Pd2CuZn3 (P4/mmm)
functional: r2SCAN
highest phonon energy: 28 meV

ordered W0.75Mo0.25 (Immm)
functional: PBEsol + spin-orbit coupling
highest phonon energy: 33 meV

ordered Cd0.25Zn0.75Te (P-43m), electrons as charge carriers
functional: PBEsol on HSE06 bands + spin-orbit coupling
highest phonon energy: 25 meV

D019 MoRh3 (P6_3/mmc)
functional: r2SCAN
highest phonon energy: 32 meV